Li1 Mg3 O4 Tl1 in Cm
functional: HSE06 hybrid DFT
unit cell volume: 228.0 Å³
number of atoms in the cell: 18

Ti4Co2Al5Ga in I4/mmm
functional: GGA-PBEsol
unit cell volume: 339.3 Å³
number of atoms in the cell: 24

CaLiScIn in F-43m
functional: SOGGA
unit cell volume: 382.6 Å³
number of formula units Z: 4

Ga1 In2 Mg4 in Immm
functional: r2SCAN meta-GGA
unit cell volume: 313.7 Å³
number of atoms in the cell: 14
volume per atom: 22.41 Å³

InB4P5 in R3m
functional: GGA-PBEsol
unit cell volume (hexagonal axes): 409.5 Å³
number of formula units Z: 3

copper(I) bromide-IV in P4/nmm
functional: optB86b-vdW
unit cell volume (Z = 2): 86.36 Å³
volume per atom: 21.59 Å³

Pt4CuAg2Au5 in Amm2
functional: r2SCAN meta-GGA
unit cell volume (24 atoms): 390.0 Å³

La2NiPd4Sb3 in P-4m2
functional: r2SCAN meta-GGA
unit cell volume: 215.9 Å³
number of atoms in the cell: 10

pyrochlore samarium dititanate
functional: r2SCAN meta-GGA
unit cell volume: 1071 Å³
number of atoms in the cell: 88

Ni1 O3 Sc1 in R3
functional: r2SCAN meta-GGA
unit cell volume (hexagonal axes): 304.5 Å³
number of atoms in the cell: 30

Mn4 P2 Sc2 Si1 in Amm2
functional: r2SCAN meta-GGA
unit cell volume (Z = 2): 268.7 Å³

Mg7Pt2C in I4/mmm
functional: r2SCAN meta-GGA
unit cell volume: 347.8 Å³
number of atoms in the cell: 20

Ga1 Ni2 Sb1 in Pmn21
functional: GGA-PBEsol
unit cell volume: 118.1 Å³
number of formula units Z: 2

NaSr3NbO6 in R-3c
functional: r2SCAN+rVV10
unit cell volume (hexagonal axes): 948.4 Å³
number of atoms in the cell: 66

Cs2PdH6 in Fm-3m
functional: r2SCANh
unit cell volume (Z = 4): 726.1 Å³
volume per atom: 20.17 Å³

Ag2 Ge1 Ni1 Se4 in Pmn21
functional: GGA-PBEsol
unit cell volume: 366.1 Å³
number of formula units Z: 2

Rh2 Th1 in P63/mmc
functional: GGA-PBEsol
unit cell volume (6 atoms): 110.4 Å³

Cl1 H1 O1 Rb2 in P21/m
functional: r2SCAN meta-GGA
unit cell volume (Z = 2): 241.8 Å³

ordered Fe2Te0.5Se2.5 in P1
functional: r2SCAN meta-GGA
unit cell volume: 252.1 Å³
number of atoms in the cell: 10

O6 Si2 Sn1 in C2
functional: rigid-ion Morse (force field)
unit cell volume: 266.8 Å³
number of atoms in the cell: 18

Cd1 Pb1 Se2 in R-3m
functional: r2SCAN meta-GGA
unit cell volume (hexagonal axes): 624.9 Å³
number of formula units Z: 6

S4 Sc2 Sn1 in P2/m
functional: r2SCAN meta-GGA
unit cell volume: 161.5 Å³
number of formula units Z: 1

B2 Ca1 Hf1 O6 in R-3c
functional: GGA-PBEsol
unit cell volume (hexagonal axes, 60 atoms): 675.7 Å³

ordered MoS0.5Te1.5 in P-3m1
functional: rVV10
unit cell volume: 292.8 Å³
number of atoms in the cell: 12

Ge1 O4 Sr3 in Pa-3
functional: r2SCAN meta-GGA
unit cell volume (Z = 8): 1048 Å³
volume per atom: 16.38 Å³

La2 Na1 O2 S4 Ta1 in P1
functional: MACE-MPA-0 (machine-learned potential)
remark: doubtful
unit cell volume (10 atoms): 215.8 Å³

Rb2PaTaSe6 in Fm-3m
functional: r2SCAN+rVV10
unit cell volume (Z = 4): 1179 Å³

Au1 Li1 N2 Pb1 in P-4m2
functional: PET-OMat-S (machine-learned potential)
unit cell volume (5 atoms): 77.98 Å³

Zr3RuRh2 in P-3m1
functional: PET-OMAD-S (machine-learned potential)
unit cell volume (Z = 1): 102.6 Å³

α-gallium oxide in R-3c
functional: GGA-PBEsol
unit cell volume (hexagonal axes): 291.2 Å³
number of formula units Z: 6

In3AlBi4 in Pm
functional: r2SCAN+SOC
unit cell volume: 297.1 Å³
number of atoms in the cell: 8

rocksalt zirconium nitride in Fm-3m
functional: RPBE
unit cell volume (8 atoms): 98.93 Å³